Simulation summary

At the LDA level, Sr<sub>2</sub>CP<sub>2</sub>ClBr (space group Cm) shows an enthalpy of formation of -1.2 eV/atom.
At the OFR2 level, V<sub>2</sub>Ti<sub>2</sub>GeSi (space group P4mm) (remark: doubtful: it includes the strain energy of another functional's geometry) shows an enthalpy of formation of -0.6 eV/atom.
According to r2SCAN+rVV10, C<sub>7</sub>H<sub>6</sub>Cl<sub>2</sub>N<sub>4</sub> (space group P2<sub>1</sub>/c) has an enthalpy of formation of 0.0 eV/atom.
At the r2SCAN level, double perovskite ReSr<sub>2</sub>LiO<sub>6</sub> (space group I4/m) shows an enthalpy of formation of -2.6 eV/atom.
At the r2SCAN level, Ag<sub>3</sub>Pd<sub>4</sub> (space group Immm) shows an enthalpy of formation of -0.1 eV/atom.
According to r2SCAN+rVV10, Ag2WS4 (space group P-42m) has an enthalpy of formation of -0.3 eV/atom.
According to r2SCAN, CuSr<sub>2</sub> (space group I4/mmm) has an enthalpy of formation of 0.1 eV/atom.
According to BEEF-vdW, with its ensemble's spread, pyrite-type OsS<sub>2</sub> (space group Pa-3) has an enthalpy of formation of -0.3 eV/atom. When it is measured, the formation enthalpy is -146.4 kJ/mol (298 K).
At the r2SCAN level, Cu<sub>2</sub>Mg<sub>3</sub>Ca<sub>2</sub> (space group C2/m) shows an enthalpy of formation of -0.1 eV/atom.
According to r2SCAN, Fe<sub>3</sub>Hf<sub>2</sub>Ge (space group P6<sub>3</sub>/mmc) has an enthalpy of formation of -0.4 eV/atom.
According to r2SCAN, Sn<sub>3</sub>Co<sub>2</sub> (space group C2/c) has an enthalpy of formation of 0.1 eV/atom.
According to r2SCAN, Cu<sub>2</sub>Sm<sub>3</sub>NdO<sub>8</sub> (space group P4mm) has an enthalpy of formation of -2.9 eV/atom.